First-principles data

Formula & Space group & System & Theory & Remark & Result & observed \\
\hline
HgNpGe$_{2}$O$_{8}$ & C2/m & - & HSE06 & - & calculated bandgap energy 2.99 eV & - \\
Ga2Al2TeSe5 & P1 & - & PET-MAD-S 1.6+D3(BJ) (machine-learned potential) & - & E$_{f}$ -0.78 eV/atom & - \\
ordered ScMg$_{0.5}$Zn$_{1.5}$(10$\bar{1}$0) surface & P$\bar{3}$m1 & terminated by MgZn over ScZn & r2SCAN & - & work function φ 3.98 eV & - \\
TiV$_{5}$Sn$_{2}$ & P$\bar{4}$m2 & - & r2SCAN with spin–orbit coupling & - & magnetocrystalline anisotropy constant 0.16 MJ/m³; MAE 0.026 meV per magnetic atom; net spin magnetization 0.08 T & - \\
TiB$_{2}$ in contact with InAlP$_{2}$(001) & - & - & r2SCAN with HSE06 band edges & this method failed a lab check: a barrier's change between two contacts on one III–V crystal; this method failed a lab check: a barrier's change between two nitrides or other such compounds on Si or Ge & φ$_{Bn}$ 1.06 eV; φ$_{Bp}$ 1.17 eV & - \\
InCr4Se8 & F-43m & - & HSE06 & - & calculated bandgap energy 0.00 eV & - \\
FeO & C2/m & - & PBEsol+U & - & maximum polar LO phonon wavenumber 621 cm-1 & FeO (wüstite, Fm-3m): zone-centre LO phonon 530 cm⁻¹ (single crystal, 298 K, approximate; slightly nonstoichiometric wüstite) \\
AuCl$_{3}$ (auric chloride) & P2$_{1}$/c & +2.25% equibiaxial strain in (001) & revPBE0 & - & absorption edge at α = 10 μm⁻¹ 3.535 eV; optical reflectance for 589 nm light 13.35 %; real refractive index (589 nm) 2.151; optical extinction coefficient at a wavelength of 589 nm 0.000; real refractive index (193 nm) 1.538; optical extinction coefficient at a wavelength of 193 nm 1.251 & - \\
Sr(PF6)F & P-1 & - & r2SCAN & - & bulk elastic modulus 34 GPa & - \\
Al$_{5}$N$_{3}$Sb$_{2}$ & I4/mmm & - & SOGGA & doubtful: it relaxed to a cell whose proportions differ from the given one's by over 8% & mean density of states in a window of roughly ±0.2 eV centred on E$_{F}$ 0.371 states/eV per atom & - \\
IrB & P63/mmc & - & r2SCAN & - & E$_{f}$ -0.23 eV/atom & - \\
I$\bar{4}$2m Ag$_{2}$ZnSnS$_{4}$(110)/P2$_{1}$/c SrNb$_{2}$O$_{6}$(011) interface & - & - & r2SCAN+rVV10 with HSE06 band edges & - & VBO (Ag$_{2}$ZnSnS$_{4}$ − SrNb$_{2}$O$_{6}$) 2.19 eV; CBO (Ag$_{2}$ZnSnS$_{4}$ − SrNb$_{2}$O$_{6}$) -0.997 eV & - \\
Na2Sr3PbO6 & C2/m & - & r2SCAN shifted to the HSE06 gap & - & refractive index at 589 nm normal to the bc plane 2.05; index of refraction for b-polarized light (589 nm) 2.06; refractive index along the c axis at 589 nm 2.06 & - \\
Cs$_{6}$Hg$_{4}$Cd & P6$_{3}$mc & - & r2SCAN+rVV10 & - & net magnetic moment μ 0.00 Bohr magnetons per atom & - \\
L12 PtNi3 & Pm-3m & +2% biaxial strain in the (111) plane, other dimensions held & TM & - & mean density of states in a window of roughly ±0.2 eV centred on E$_{F}$ 1.399 states/eV per atom; avg. Fermi velocity v$_{F}$ 2.665 10⁵ m/s; spin polarization near E$_{F}$ -71.88 %; maximum site-projected spin moment 0.787 μB; energy relative to the unstrained structure 14.49 meV/atom; mean in-plane stress σ$_{∥}$ (positive = tensile) 10.25 GPa & - \\
Pnnm RuSb$_{2}$(010)/F$\bar{4}$3m InP(110) interface & - & - & r2SCAN+rVV10 with HSE06 band edges & - & VBO (RuSb$_{2}$ − InP) 0.205 eV; CBO (RuSb$_{2}$ − InP) -0.655 eV & - \\
hexagonal perovskite barium nickel trioxide & - & - & the Bethe-Salpeter equation for an X-ray absorption spectrum (on r2SCAN's bands) & - & σ$_{abs}$ at the first O K-edge XAS peak (BSE) 3.77 Mb & - \\
Sr2Ag2CoO2S2 & I4/mmm & - & MACE-MPA-0 (machine-learned potential) & - & wavenumber of the lowest-lying optical phonon at the Brillouin zone centre (negative if imaginary) 30.36 cm-1 & - \\
F$\bar{4}$3m CdSe(110) on top of I4$_{1}$/amd ZrSiO$_{4}$(100) & - & - & r2SCAN+rVV10 & - & work of separation per unit area 0.76 J/m²; shortest nearest-neighbor distance across the interface 2.26 Å; interface dipole -0.07 eV & - \\
α-As2Te3 & C2/m & F on Te's site, site 4i at 0.28 0 0.34, in the growth that favours it most & r2SCAN+rVV10 with HSE06 band edges & - & defect formation energy ΔH$_{D}$,q (q = -1, E$_{F}$ = E$_{V}$) 1.52 eV & - \\
CuFeRhS4 & P4122 & - & r2SCAN & - & S 3p orbital occupancy per atom 4.6; sulfur 3p band centre (filled states only, valence band top at zero) -4.03 eV & - \\
SrLaInO$_{4}$ & Pca2$_{1}$ & - & r2SCAN & without LO-TO splitting & maximum zone-center phonon frequency (no LO-TO splitting) 624 cm-1 & - \\
cubic sodium wolframate & - & temperature: 300 & Boltzmann equation in PET-MAD, on a structure that the potential relaxed and DFT didn't & - & MLIP-BTE ⟨κ$_{lat}$⟩ at 300 K 2.59 W/m-K; lattice thermal conductivity along the most conductive direction at 300 K from the Boltzmann transport equation with a machine-learned potential 2.59 W/m-K; lowest directional lattice thermal conductivity at 300 K from the Boltzmann transport equation with a machine-learning interatomic potential 2.59 W/m-K; ratio of largest to smallest principal lattice thermal conductivity at 300 K from the phonon Boltzmann equation with a machine-learnt potential 1.00; direction-averaged LTC in the isotopically pure limit at 300 K (MLP-based phonon BTE) 2.67 W/m-K; mean frequency-normalised phonon linewidth at 300 K from MLIP-based Boltzmann transport 3.27 % & - \\
Al$_{2}$GaP$_{2}$As(010) surface & Imm2 & 3.9 Å slab & rev-vdW-DF2 & - & calculated bandgap energy 2.06 eV & - \\